Simulation summary

With PBEsol+DMFT, we obtain for CoPtSi₄ in P4/mmm (under 3 GPa pressure) an electronic heat capacity coefficient γ of 3.048 mJ/(mol K²).
With PBEsol+DMFT, we obtain for Co₄IrNi in C2 an electronic heat capacity coefficient γ of 61.02 mJ/(mol K²).
Calculations on Nb2MoS2Se4 in P3m1 with PBEsol+DMFT yield an electronic heat capacity coefficient γ of 15.858 mJ/(mol K²).
With PBEsol+DMFT, we obtain for Ca₂O₅Ti₂ in P4/mmm (fixed Sr₂Ti₂O₅ cell) an electronic heat capacity coefficient γ of 11.925 mJ/(mol K²).
Calculations on CoNi in Pnma with PBEsol+DMFT yield an electronic heat capacity coefficient γ of 51.60 mJ/(mol K²).
With PBEsol+DMFT, we obtain for Ga₃Ni₁₂Ru in P4/mmm an electronic heat capacity coefficient γ of 70.56 mJ/(mol K²).
With PBEsol+DMFT, we obtain for AlIrMgRh in F4̄3m an electronic heat capacity coefficient γ of 2.488 mJ/(mol K²).
Calculations on RuAl5 in P-62m with PBEsol+DMFT yield an electronic heat capacity coefficient γ of 5.442 mJ/(mol K²).
With PBEsol+DMFT, we obtain for Pt₂RuSc₃ in P4/mmm an electronic heat capacity coefficient γ of 5.550 mJ/(mol K²).
With PBEsol+DMFT, we obtain for a slab cut parallel to the (112̄0) plane of ordered Hf₀.₇₅Ti₀.₂₅P (with a thickness of about 7 Å) an electronic heat capacity coefficient γ of 3.084 mJ/(mol K²).
Calculations on Co₂HfSi₂ in I4/mmm (under biaxial strain of -3% in the (100) plane) with PBEsol+DMFT yield an electronic heat capacity coefficient γ of 8.520 mJ/(mol K²).
With PBEsol+DMFT, we obtain for Ni₂Si₂Sr in I4/mmm an electronic heat capacity coefficient γ of 7.745 mJ/(mol K²).
With PBEsol+DMFT, we obtain for Co₂GaY₂ in Cmmm an electronic heat capacity coefficient γ of 18.125 mJ/(mol K²).
Calculations on P₂ScTi in R3̄m with PBEsol+DMFT yield an electronic heat capacity coefficient γ of 6.264 mJ/(mol K²).
With PBEsol+DMFT, we obtain for Co₃Ge in Fm3̄m an electronic heat capacity coefficient γ of 23.936 mJ/(mol K²).
With PBEsol+DMFT, we obtain for MnSbTi in P4/nmm (under +1.12% shear between [001] and [100]) an electronic heat capacity coefficient γ of 5.286 mJ/(mol K²).
Calculations on NTiV₃ in P4/mmm with PBEsol+DMFT yield an electronic heat capacity coefficient γ of 16.285 mJ/(mol K²).
Calculations on the (11-20) surface of ScNi2Sb in P63/mmc (10.5 Å film) with PBEsol+DMFT yield an electronic heat capacity coefficient γ of 7.788 mJ/(mol K²).
With PBEsol+DMFT, we obtain for HfV2B6 in P6/mmm an electronic heat capacity coefficient γ of 10.161 mJ/(mol K²).
With PBEsol+DMFT, we obtain for the (112̄0) surface of AuInNi₂Sb in P3m1 (6.3 Å thick layer) an electronic heat capacity coefficient γ of 11.380 mJ/(mol K²).
Calculations on Fe₃MnP₄ in Pmm2 with PBEsol+DMFT yield an electronic heat capacity coefficient γ of 20.432 mJ/(mol K²).
Calculations on the (001) surface of Al₄FeY in Pmma (13.3 Å thick layer) with PBEsol+DMFT yield an electronic heat capacity coefficient γ of 10.782 mJ/(mol K²).
With PBEsol+DMFT, we obtain for CoSe₂ in Fd3̄m an electronic heat capacity coefficient γ of 4.302 mJ/(mol K²). Experimentally, CoSe2 (phase not stated) has a Sommerfeld coefficient of 11.01 mJ/(mol K²) (polycrystal).
With PBEsol+DMFT, we obtain for VNiPt2 in P4/mmm an electronic heat capacity coefficient γ of 33.944 mJ/(mol K²).